First-principles data

Q: What does r²SCAN give for BaCaGaGe [Amm2, #38]?
A: The ε1 at 633 nm is 5.7 and the Im(ε) at 633 nm is 18.

Q: What does r²SCAN give for Sc4GeS2 [Cmcm, #63]?
A: The ε1 at 633 nm is 3.3 and the Im(ε) at 633 nm is 11.

Q: What does r²SCAN give for Pd4Ag4Au5 [I4/m]?
A: The ε1 at 633 nm is -9.7 and the Im(ε) at 633 nm is 15.

Task: estimate the r²SCAN result for InZr5S8 [C2/m].
Answer: ε1 at 633 nm 2.5 and Im(ε) at 633 nm 3.9

Q: What does r²SCAN give for Y5Sn3S [P63/mcm]?
A: The ε1 at 633 nm is 8.3 and the Im(ε) at 633 nm is 17.

Q: What does r²SCAN give for Y2ZnGa [P4/mmm]?
A: The ε1 at 633 nm is 2.7 and the Im(ε) at 633 nm is 26.

Q: What does r²SCAN give for Ti4Ru3Cu [Pmmm]?
A: The ε1 at 633 nm is 13 and the Im(ε) at 633 nm is 24.

Q: What does r2SCAN+rVV10 give for BaSrNiGa [R3m, #160]?
A: The ε1 at 633 nm is -8.1 and the Im(ε) at 633 nm is 9.8.